First-principles data

1. δ-yttrium sulfide in P2_1/m, No. 11, absolute temperature 300 K: r2SCAN frequency below which heat is carried in 100 nm grains (50%) 61 cm-1, frequency below which heat is carried in 100 nm grains (90%) 140 cm-1
2. MoPd2Au in R3m, No. 160: r2SCAN colour CIELAB (L*) 80, colour CIELAB (a*) 0.00, colour CIELAB (b*) 1, colour CIELAB (C*) 1
3. Mn5GeSi2 in Cmcm: r2SCAN largest atomic moment 3.36 μB, magnetisation 1.60 T, size of the spin polarisation at Fermi level 6 %, lead of parallel spins over the best other order 25 meV per magnetic atom
4. Ca3HfSi2O9 in P2_1/c, No. 14: r2SCAN strongest infrared line 921 cm-1, strongest infrared line's intensity 679 km/mol, total infrared intensity 11067 km/mol, highest polar longitudinal frequency 1092 cm-1
5. WTeS/In2Se3-oct heterobilayer: HSE06 with r2SCAN's spin-orbit shift computed lower sheet's gap 1.504 eV, computed upper sheet's gap 1.649 eV
6. TiPtAl2 in P4/mmm, No. 123: PBEsol (remark: without LO-TO splitting) highest zone-center phonon 326 cm⁻¹
7. ZrPdAl2 in P4/mmm: r2SCAN interband ε2 (3 eV) 13, interband ε2 (5 eV) 9.7
8. glassy zirconium-aluminum-oxygen (18.2 at.% Zr, 18.2 at.% Al and 63.6 at.% O), Pt_Al center, arithmetic mean over sites: HSE06 (remark: this method missed its lab check; a learned potential made the glass; only 2 of 6 sites gave a value) vertical level above valence band (charge -1 to -2) 5.63 eV, vertical level below conduction band (charge -1 to -2) -0.33 eV
9. PtAsP in P2_13, No. 198: HSE06 computed least direct gap 1.79 eV, computed band gap with spin-orbit coupling 1.11 eV
10. (001)-oriented ScNi3Zn9 surface in C2/m, No. 12, spin polarization neglected: r2SCAN surface energy 1.32 J/m²
11. Cs3WF7 in P4/mbm, No. 127: r2SCAN+U energy above hull 4 meV/atom, density 5.12 g/cm³
12. cubic distrontium silicide, under biaxial strain of +0.8% in the (001) plane: HSEsol computed smallest direct gap 0.719 eV
13. B2 PdCu in Pm-3m: PBEsol density of states within about 0.2 eV of the Fermi level 0.994 states/eV per atom, mean Fermi velocity 3.098 10⁵ m/s, Drude plasma energy (mean over directions) 5.972 eV, resistivity times mean free path, ρλ (mean over directions) 8.552 10⁻¹⁶ Ω m²
14. junction between BaSn0.25Ti0.75O3 and strontium stannate (substrate: BaSn0.25Ti0.75O3(001)): a dielectric-dependent hybrid+SOC hole barrier from the first layer into the second 0.667 eV, computed first layer's gap 3.47 eV, computed second layer's gap 4.36 eV
15. Sc2ZnIn in P4/mmm, No. 123: r2SCAN formation energy -0.45 eV per atom
16. Cu2ScO4 in C2/c, No. 15: r2SCAN+U formation energy -1.84 eV per atom